Calculated properties

Calculations on monoclinic O12 Pu3 Rb2 Sc1 (C2) with r2SCAN meta-GGA yield a m*h (21° off [101]) of 8.3 m_e, a hole effective mass along b of 10 m_e and a m*h (11° off [101̄]) of 46 m_e.
With r²SCAN+rVV10, we obtain for tetragonal Ag1 Al1 Hg2 Te4 (I4̄2m) a theoretical minimum vertical band gap in the presence of SOC of 0.33 eV.
Calculations on Se_Sb in orthorhombic Al2 Ca5 Sb6 (Pbam) (4h site at (0.16, 0.09, 0.5), under the most favorable growth conditions for the defect) with r²SCAN+rVV10 with HSE06 band edges (remark: further charges may be stable) yield a defect formation energy with EF halfway between the VBM and CBM of 1.01 eV.
With r²SCAN+SOC, we obtain for triclinic Cs2 O5 Sb2 (P1) a spin splitting of the valence band of 30 meV, a spin-splitting energy ΔE (CB) of 0.00 meV and a linear spin-splitting coefficient of the conduction band of 0.13 eV Å.